Task: estimate the HSE06 with spin-orbit coupling result for triclinic HgZn4Te3Se2 in #1.
Answer: calculated band gap 1.5 eV

Q: What does r2SCAN+U give for orthorhombic CaMg2VF8 in #65 (at a temperature of 300 K)?
A: The lattice thermal conductivity κL in the a direction is 9.2 W m-1 K-1, the κ_lat (b axis) is 7.5 W m-1 K-1 and the phonon thermal conductivity parallel to c is 12 W m-1 K-1.

Q: What does DFT-r2SCAN give for NiPd4Au in Pmmm?
A: The real part ε1 of the complex permittivity for 633 nm light is -12 and the Im(ε) at 633 nm is 20.

Task: estimate the r2SCAN shifted to the HSE06 gap result for orthorhombic RbMgInF6 in #74.
Answer: refractive index in the long-wavelength limit 1.39, optical permittivity ε_opt 1.94, n(589 nm) 1.40, long-wavelength refractive-index anisotropy 0.012, birefringence at 589 nm 0.013 and νd 90

Q: What does DFT-r2SCAN give for tetragonal LaTa2Ru2 in #139?
A: The wavelength at the reflectance minimum is 490 nm and the reflectivity at the bottom of the spectral dip is 49 %.

Q: What does DFT-r2SCAN give for Pd2Pt3Ni2 in I4mm (on the lattice of Co2Pt3Ni2)?
A: The magnetic moment per atom is 0.4 μB/atom.

Task: estimate the BEEF-vdW result for hexagonal yttrium oxide in #164 (+0.75% [1-100] uniaxial strain).
Answer: strain-induced change in total energy 0.136 meV/atom and uniaxial stress (tension positive) 0.415 GPa

Task: estimate the r2SCAN+rVV10 result for cubic rubidium hexachloroplumbate (110)/c-BN (110).
Answer: work of separation W_sep 0.23 J/m2, shortest distance across the interface 2.27 Å and interface dipole (ID) -0.43 eV

Q: What does DFT-r2SCAN give for monoclinic Y3Ni2Ga4 in #12?
A: The Y 4d PDOS at EF (states/eV/Y atom) is 0.49, the Ni 3d PDOS at EF (states/eV/Ni atom) is 0.42, the Ga 4s PDOS at EF (states/eV/Ga atom) is 0.016 and the Ga 4p PDOS at EF (states/eV/Ga atom) is 0.33.

Q: What does HSE06+SOC give for monoclinic Cu2HgSiTe3Se in #8?
A: The undoped Seebeck coefficient along the third-best conducting direction at 300 K is -504 μV/K, the undoped Seebeck coefficient along the third-best conducting direction at 600 K is -210 μV/K and the undoped Seebeck coefficient along the third-best conducting direction at 900 K is -118 μV/K.

Q: What does DFT-r2SCAN give for cubic Fe3RhO in #221?
A: The wavelength at the reflectance minimum is 560 nm and the reflectivity at the bottom of the spectral dip is 51 %.

Task: estimate the DFT-r2SCAN result for Sm4Mg3Co2 in P2/m.
Answer: net magnetic moment excluding 4f moments 0.00 μB per formula unit

Q: What does r2SCAN+U give for inverse trirutile Cr2MoO6?
A: The per-axis rms displacement of Cr atoms from equilibrium at 0 K is 0.036 Å, the per-axis rms displacement of Mo atoms from equilibrium at 0 K is 0.031 Å and the per-axis rms displacement of O atoms from equilibrium at 0 K is 0.052 Å.

Task: estimate the DFT-r2SCAN result for orthorhombic TaCoB in #59.
Answer: G-modulus 182 GPa, E 449 GPa, Poisson ratio (ν) 0.24, mass density 12.8 g/cm^3, bulk modulus B 284 GPa and elastic anisotropy (universal index) 0.30

Q: What does r2SCAN+rVV10 give for rhombohedral SrSnTe2 in #166?
A: The bulk modulus is 40 GPa.

Task: estimate the DFT-r2SCAN result for tetragonal TaAuAl2 in #123.
Answer: mean ε2 over 800–2500 nm (interband only, no Drude term) 20